Simulation summary

Task: estimate the r2SCAN+rVV10 result for zinc-blende ZnTe (absolute temperature 600 K).
Answer: frequency ω at which the normalized cumulative κL reaches 50% 33 cm⁻¹ and frequency ω at which the normalized cumulative κL reaches 90% 79 cm⁻¹

Task: estimate the r2SCAN result for zinc gallium oxide (Zn2Ga2O5) [R3m, #160] (absolute temperature 300 K).
Answer: frequency ω at which the normalized cumulative κL reaches 50% 80 cm⁻¹ and frequency ω at which the normalized cumulative κL reaches 90% 218 cm⁻¹

Task: estimate the r2SCAN+rVV10 result for barium gadolinium sulfide (BaGd2S4) [Pnma, #62] (absolute temperature 300 K).
Answer: frequency ω at which the normalized cumulative κL reaches 50% 43 cm⁻¹ and frequency ω at which the normalized cumulative κL reaches 90% 101 cm⁻¹

Task: estimate the r2SCAN result for yttrium silver selenide (YAgSe2) [P212121, #19] (absolute temperature 300 K).
Answer: frequency ω at which the normalized cumulative κL reaches 50% 22 cm⁻¹ and frequency ω at which the normalized cumulative κL reaches 90% 122 cm⁻¹